crystal & theory & result \\
\hline
CaCN2(11-20) [R-3m]/MoSe2(0001) [P63/mmc] stack, fit 2 & r2SCAN+rVV10 & ideal work of separation (W_sep) 0.347 J/m^2; d_min (film–substrate) 3.15 angstrom; interface dipole potential step ΔV -0.259 eV \\
Sn(101) [I41/amd]/Hf3AlN(010) [Cmcm] stack & r2SCAN+rVV10 & ideal work of separation (W_sep) 3.25 J/m^2; d_min (film–substrate) 2.96 angstrom; work function of Sn minus that of Hf3AlN -0.241 eV \\